Within r2SCAN, orthorhombic K2PbO3 (No. 62) (at 300 K) is found to have a frequency at 50% cumulative lattice thermal conductivity for 100 nm grains of 51 cm-1 and a frequency at 90% cumulative lattice thermal conductivity for 100 nm grains of 346 cm-1.

Within r2SCAN, orthorhombic RuGa2 (No. 70) (at 300 K) is found to have a frequency at 50% cumulative lattice thermal conductivity for 100 nm grains of 114 cm-1 and a frequency at 90% cumulative lattice thermal conductivity for 100 nm grains of 204 cm-1.

Within r2SCAN, Sr6YRh(BO3)6 (R-3) (at 300 K) is found to have a frequency at 50% cumulative lattice thermal conductivity for 100 nm grains of 57 cm-1 and a frequency at 90% cumulative lattice thermal conductivity for 100 nm grains of 159 cm-1.

hexagonal Sm3NiGaS7 (No. 173) (at 600 K) was studied in r2SCAN, where its frequency at 50% cumulative lattice thermal conductivity for 100 nm grains equals 38 cm-1 and its frequency at 90% cumulative lattice thermal conductivity for 100 nm grains equals 100 cm-1.

MnTiGeO6 (P42nm) (at 300 K) was studied in r2SCAN+U, where its frequency at 50% cumulative lattice thermal conductivity for 100 nm grains equals 147 cm-1 and its frequency at 90% cumulative lattice thermal conductivity for 100 nm grains equals 323 cm-1.

monoclinic BaUTe4 (No. 12) (at 300 K) was studied in r2SCAN+rVV10, where its frequency at 50% cumulative lattice thermal conductivity for 100 nm grains equals 41 cm-1 and its frequency at 90% cumulative lattice thermal conductivity for 100 nm grains equals 93 cm-1.

rhombohedral SnP2Se6 (No. 146) (at 600 K) was studied in r2SCAN+rVV10, where its frequency at 50% cumulative lattice thermal conductivity for 100 nm grains equals 36 cm-1 and its frequency at 90% cumulative lattice thermal conductivity for 100 nm grains equals 96 cm-1.

Within r2SCAN, KNd(SO4)2 (P-1) (at 300 K) is found to have a frequency at 50% cumulative lattice thermal conductivity for 100 nm grains of 51 cm-1 and a frequency at 90% cumulative lattice thermal conductivity for 100 nm grains of 205 cm-1.

Within r2SCAN, β′-Mg9Si5 (at 600 K) is found to have a frequency at 50% cumulative lattice thermal conductivity for 100 nm grains of 65 cm-1 and a frequency at 90% cumulative lattice thermal conductivity for 100 nm grains of 221 cm-1.

Within r2SCAN, monoclinic AgCu4(AsO4)3 (No. 15) (at 300 K) is found to have a frequency at 50% cumulative lattice thermal conductivity for 100 nm grains of 51 cm-1 and a frequency at 90% cumulative lattice thermal conductivity for 100 nm grains of 244 cm-1.

BaCaZnP2 (Cmc21) (at 300 K) was studied in r2SCAN+rVV10, where its frequency at 50% cumulative lattice thermal conductivity for 100 nm grains equals 56 cm-1 and its frequency at 90% cumulative lattice thermal conductivity for 100 nm grains equals 144 cm-1.

Within r2SCAN, rhombohedral BeS (No. 160) (at 300 K) is found to have a frequency at 50% cumulative lattice thermal conductivity for 100 nm grains of 205 cm-1 and a frequency at 90% cumulative lattice thermal conductivity for 100 nm grains of 286 cm-1.

Ba2MnTe3 (Pnma) (at 300 K) was studied in r2SCAN+rVV10, where its frequency at 50% cumulative lattice thermal conductivity for 100 nm grains equals 40 cm-1 and its frequency at 90% cumulative lattice thermal conductivity for 100 nm grains equals 85 cm-1.

Within r2SCAN+U, alpha-SrCr2O4 (at 600 K) is found to have a frequency at 50% cumulative lattice thermal conductivity for 100 nm grains of 152 cm-1 and a frequency at 90% cumulative lattice thermal conductivity for 100 nm grains of 301 cm-1.

Within r2SCAN, monoclinic LiCaGaN2 (No. 14) (at 600 K) is found to have a frequency at 50% cumulative lattice thermal conductivity for 100 nm grains of 90 cm-1 and a frequency at 90% cumulative lattice thermal conductivity for 100 nm grains of 232 cm-1.

orthorhombic SrEr2O4 (No. 62) (at 300 K) was studied in r2SCAN, where its frequency at 50% cumulative lattice thermal conductivity for 100 nm grains equals 83 cm-1 and its frequency at 90% cumulative lattice thermal conductivity for 100 nm grains equals 163 cm-1.